DFT results

We ran r²SCAN on trigonal NaLiSO4 and found that its total (electronic + ionic) dielectric constant is 6.